formula, symmetry, case, theory, remark, result, lab value
Pd3Sb, "Cmcm, #63", -, the RPA on formation and cohesion (on PBEsol's orbitals), -, formation energy E_f at the RPA level -0.45 eV/atom; RPA atomization energy per atom 3.78 eV/atom, -
LiCdBi, "F-43m, #216", -, "PET-OMAD, quasi-harmonic to first order (on a structure that the potential relaxed and DFT didn't)", -, average linear thermal expansion coefficient at room temperature (machine-learning potential) 18.6 ppm/K; thermodynamic Grüneisen parameter at room temperature computed with a machine-learned interatomic potential 1.30; lattice thermal expansion coefficient (1/a)(da/dT) at room temperature with an ML potential 18.6 ppm/K; coefficient of thermal expansion in the b direction at room temperature calculated with a machine learning interatomic potential 18.6 ppm/K; axial thermal expansivity (1/c)(dc/dT) at room temperature from an ML potential 18.6 ppm/K, -
Y2C, "R-3m, #166", under 3 GPa pressure, GGA-PBE, -, density of states within about 0.2 eV of the Fermi energy 0.910 states/eV per atom; mean Fermi velocity ⟨v_F⟩ 2.321 10⁵ m/s, -
Zn6S2Se3Te, "Cm, #8", -, PBE+D3(BJ), -, calculated energy gap 1.22 eV, -
AuCuAl, F-43m, -, SevenNet-0 (machine-learned potential), -, average volume per atom 17.3 Å3/atom, -
K2CoTiO4, "I-4, #82", -, r2SCAN+U, -, formation energy per atom -2.28 eV/atom, -
NbSb, Cmcm, -, r²SCAN, -, crystallographic density D_x 7.71 g/cm³; E_compound − E_competing phases 262 meV atom⁻¹; atomisation energy per atom 4.58 eV/atom; electronic DOS g(E_F) 0.45 per eV per atom, -
cubic Laves phase LuCo2, -, -, r²SCAN, -, crystallographic density D_x 11.09 g/cm³; E_compound − E_competing phases -26 meV atom⁻¹; atomisation energy per atom 4.79 eV/atom; electronic DOS g(E_F) 1.10 per eV per atom, -
BCN, "P3m1, #156", -, r²SCAN, -, net magnetization 0.00 Bohr magnetons per atom, -
cubic perovskite BiFeO3, -, -, GGA-PBE, -, density of states within about 0.2 eV of the Fermi energy 0.545 states/eV per atom; spin polarization around the Fermi energy -64.64 %; maximum site-projected spin moment 2.404 μB, "BiFeO3 (R3c): ordered moment = 3.8 μB (for Fe, approximate)"
Al2AsSb, P-4m2, +2% biaxial strain in the (001) plane, GGA-PBEsol, -, bulk elastic modulus 57 GPa, -
MoRhAl2, "P4/mmm, #123", -, GGA-PBEsol, without LO-TO splitting, top zone-centre optical mode 394 cm⁻¹, -
monoclinic RbTaO3, -, -, G0W0@r2SCAN, -, lowest direct QP gap from one-shot GW starting from r2SCAN 5.93 eV; energy of the minimum direct gap above E_g in r²SCAN-based G₀W₀ 0.08 eV, -
ZnCl2, "P3121, #152", -, "r2SCAN, of the electrons alone, at long wavelengths", -, linear birefringence 0.034; refractive index n 1.739, ZnCl2 (phase not stated): refractive index = 1.681 (at 589 nm)
wurtzite BP, "P63mc, #186", -, PBE0@PBE, -, calculated energy gap 2.29 eV, "BP (zinc blende, F-43m): band gap = 2.0 eV"
2H-WSe2, P63/mmc, +1.2% biaxial strain in the (0001) plane, PET-OMAD-S+D3(BJ) (machine-learned potential), -, total energy per atom referenced to zero strain 4.310 meV atom⁻¹; average of the two in-plane principal stresses (tension taken as positive) 2.992 GPa, -
Pb3Mg4TiO12, "R3, #146", (11-20) slab, r2SCAN+rVV10, -, surface ionization potential (semilocal DFT) 7.62 eV; E_vac − E_CBM (semilocal DFT) 5.63 eV, -
Cu3Au-type ScPt3, -, "+4.5% strain along the [001] axis, no transverse cell relaxation", GGA-PBEsol, -, ⟨d_NN⟩ 2.795 Å; min. Pt–1NN distance 2.795 Å; longest Pt bond length in the first coordination shell 2.858 Å, -
BaMg2V2O8, I41/acd, -, r²SCAN, -, crystallographic density D_x 4.24 g/cm³; E_compound − E_competing phases -22 meV atom⁻¹; atomisation energy per atom 5.85 eV/atom, -
Nb2N3, "Immm, #71", -, r²SCAN, -, formation energy per atom -1.11 eV/atom, -
MoCrCo2B6, "Amm2, #38", spin-unpolarized, GGA-PBE, -, formation energy per atom -0.37 eV/atom, -
TaGa3, "I4/mmm, #139", "biaxial ε_∥ = +1.2%, (001) plane", r²SCAN, -, density of states within about 0.2 eV of the Fermi energy 0.166 states/eV per atom; total energy per atom referenced to zero strain 4.607 meV atom⁻¹; average of the two in-plane principal stresses (tension taken as positive) 3.837 GPa, -
In2TeSe, "Cm, #8", "free-standing 2D crystal, layer number N = 1", PBEsol+D3, -, calculated smallest valence-to-conduction band gap at the same k-point 1.552 eV, -
KYO2, "R-3m, #166", -, PET-OMAD-S (machine-learned potential), -, bulk elastic modulus 84 GPa, -
double perovskite Ba2MgWO6, -, -, vdW-DF2, -, effective mass of electrons 1.29 mₑ, -
Li2Cd2Sn, "P4/mbm, #127", "wavelength: 300, thickness: 10", "PBEsol, from the optical spectrum", -, plasma frequency of the Drude term 6.32 eV, -
Li13Al2Si2, R-3m, -, GGA-PBE, -, net magnetization 0.00 Bohr magnetons per atom, -
Cs2Pd2Se5, "Fmmm, #69", -, HSEsol, -, net magnetization 0.00 Bohr magnetons per atom, -
SrZn2As2, "P-3m1, #164", -, HSE, -, net magnetization 0.00 Bohr magnetons per atom, -
Be6C2N, "P-3m1, #164", -, r²SCAN, -, average volume per atom 6.8 Å3/atom, -
AgO, "Fm-3m, #225", (111) slab, r²SCAN, -, vacuum work function 6.14 eV, -
ScAlN2, "P3m1, #156", in the GaAlN2 lattice, HSE, -, calculated energy gap 3.77 eV, -